Calculated properties

Hf₂In₂C (R3̄m)
functional: GGA-PBEsol
unit cell volume (hexagonal axes, 15 atoms): 284.9 Å³

Bi₂Ge₇Te₁₀ (R3̄m)
functional: r²SCAN+rVV10
unit cell volume (hexagonal axes, Z = 3): 1618 Å³

NbPd₁₂Al₃ (P4/mmm)
functional: r²SCAN
unit cell volume (Z = 1): 235.4 Å³
volume per atom: 14.71 Å³

NaSrCmWO₆ (F4̄3m)
functional: r²SCAN
unit cell volume: 514.8 Å³
number of atoms in the cell: 40